{"compound": "Mg5Al2Sn", "space_group": "I4/mcm", "method": "r²SCAN", "Al 3p partial density of states at the Fermi level per eV per Al atom": 0.70, "Sn 5s partial density of states at the Fermi level per eV per Sn atom": 0.056, "Sn 5p partial density of states at the Fermi level per eV per Sn atom": 0.49}
{"compound": "rhombohedral Ti3Rh4Zn", "space_group": "No. 166", "method": "r²SCAN", "Ti 3d partial density of states at the Fermi level per eV per Ti atom": 1.58, "Rh 4d partial density of states at the Fermi level per eV per Rh atom": 0.87, "Zn 3d partial density of states at the Fermi level per eV per Zn atom": 0.012}
{"compound": "tetragonal Pd2Be", "space_group": "No. 139", "method": "r²SCAN", "Pd 4d partial density of states at the Fermi level per eV per Pd atom": 0.26}
{"compound": "orthorhombic Y6Ir5", "space_group": "No. 71", "method": "r²SCAN", "Y 4d partial density of states at the Fermi level per eV per Y atom": 0.40, "Ir 5d partial density of states at the Fermi level per eV per Ir atom": 0.21}
{"compound": "rhombohedral HfPtGa6", "space_group": "No. 166", "method": "r²SCAN", "Hf 5d partial density of states at the Fermi level per eV per Hf atom": 0.78, "Pt 5d partial density of states at the Fermi level per eV per Pt atom": 0.12, "Ga 4s partial density of states at the Fermi level per eV per Ga atom": 0.038, "Ga 4p partial density of states at the Fermi level per eV per Ga atom": 0.18}
{"compound": "tetragonal YPt2Zn9", "space_group": "No. 141", "method": "r²SCAN", "Y 4d partial density of states at the Fermi level per eV per Y atom": 1.15, "Pt 5d partial density of states at the Fermi level per eV per Pt atom": 0.28, "Zn 3d partial density of states at the Fermi level per eV per Zn atom": 0.010}
{"compound": "rhombohedral BaNi6Al12", "space_group": "No. 166", "method": "r²SCAN", "Ba 5d partial density of states at the Fermi level per eV per Ba atom": 0.19, "Ni 3d partial density of states at the Fermi level per eV per Ni atom": 0.25, "Al 3p partial density of states at the Fermi level per eV per Al atom": 0.17}
{"compound": "tetragonal MoCoGa", "space_group": "No. 107", "method": "r²SCAN", "Mo 4d partial density of states at the Fermi level per eV per Mo atom": 0.64, "Co 3d partial density of states at the Fermi level per eV per Co atom": 0.47, "Ga 4s partial density of states at the Fermi level per eV per Ga atom": 0.020, "Ga 4p partial density of states at the Fermi level per eV per Ga atom": 0.14}
{"compound": "monoclinic Sc2Pd3Zn2", "space_group": "No. 12", "method": "r²SCAN", "Sc 3d partial density of states at the Fermi level per eV per Sc atom": 0.77, "Pd 4d partial density of states at the Fermi level per eV per Pd atom": 0.14, "Zn 3d partial density of states at the Fermi level per eV per Zn atom": 0.007}
{"compound": "tetragonal Sc2MoRh9", "space_group": "No. 123", "method": "r²SCAN", "Sc 3d partial density of states at the Fermi level per eV per Sc atom": 0.56, "Mo 4d partial density of states at the Fermi level per eV per Mo atom": 0.86, "Rh 4d partial density of states at the Fermi level per eV per Rh atom": 0.75}
{"compound": "monoclinic Ge2SbS3", "space_group": "No. 11", "method": "r2SCAN+rVV10", "Ge 4s partial density of states at the Fermi level per eV per Ge atom": 0.11, "Ge 4p partial density of states at the Fermi level per eV per Ge atom": 0.088, "Sb 5s partial density of states at the Fermi level per eV per Sb atom": 0.019, "Sb 5p partial density of states at the Fermi level per eV per Sb atom": 0.31, "S 3p partial density of states at the Fermi level per eV per S atom": 0.17}
{"compound": "tetragonal W2Rh3Zn", "space_group": "No. 123", "method": "r²SCAN", "W 5d partial density of states at the Fermi level per eV per W atom": 0.63, "Rh 4d partial density of states at the Fermi level per eV per Rh atom": 0.40, "Zn 3d partial density of states at the Fermi level per eV per Zn atom": 0.013}
{"compound": "orthorhombic YCuGa4", "space_group": "No. 63", "method": "r²SCAN", "Y 4d partial density of states at the Fermi level per eV per Y atom": 0.47, "Cu 3d partial density of states at the Fermi level per eV per Cu atom": 0.096, "Ga 4s partial density of states at the Fermi level per eV per Ga atom": 0.085, "Ga 4p partial density of states at the Fermi level per eV per Ga atom": 0.21}
{"compound": "tetragonal Ca2PdZn7", "space_group": "No. 115", "method": "r²SCAN", "Ca 3d partial density of states at the Fermi level per eV per Ca atom": 0.53, "Pd 4d partial density of states at the Fermi level per eV per Pd atom": 0.16, "Zn 3d partial density of states at the Fermi level per eV per Zn atom": 0.007}
{"compound": "tetragonal Tb2Os3Si5", "space_group": "No. 128", "method": "r²SCAN", "Tb 5d partial density of states at the Fermi level per eV per Tb atom": 0.30, "Os 5d partial density of states at the Fermi level per eV per Os atom": 0.37, "Si 3p partial density of states at the Fermi level per eV per Si atom": 0.13}
{"compound": "rhombohedral RhTi3S6", "space_group": "No. 148", "method": "r²SCAN", "Rh 4d partial density of states at the Fermi level per eV per Rh atom": 1.05, "Ti 3d partial density of states at the Fermi level per eV per Ti atom": 0.94, "S 3p partial density of states at the Fermi level per eV per S atom": 0.17}